DFT results

Calculations on NpCr2Si2C in No. 123 with r²SCAN yield a Vzz(C) of 2.16 ×10²¹ V/m² and an EFG asymmetry (C) of 0.00.